orthorhombic S1 Sb1 Sc2 (Pnma, No. 62) | the Boltzmann equation for a metal (on r2SCAN's electron-phonon coupling, with PBEsol's spin-orbit correction) | electron MFP at 300 K (r²SCAN, incl. SOC correction if any) 8.4 nm | phonon contribution to the electrical resistivity at 300 K at the r2SCAN level, with any spin-orbit coupling (SOC) correction included 43.84 micro-ohm cm | r2SCAN square-wire resistivity ρ (w = 8 nm, T = 300 K, any SOC correction included) 65.4 micro-ohm cm | Drude momentum relaxation time of electrons at 300 K in r2SCAN, with any spin-orbit coupling correction included 22.3 fs | ratio of the resistivity along the least conductive direction to that along the most conductive 2.80 | ρph(300 K) along the most conductive axis 33.55 micro-ohm cm
orthorhombic C2 Mo1 Y1 (Pnma, No. 62) | phonons alone in r2SCAN, at 300 K | electron MFP at 300 K (r²SCAN, incl. SOC correction if any) 4.8 nm | phonon-limited electrical resistivity at 300 K 48.93 micro-ohm cm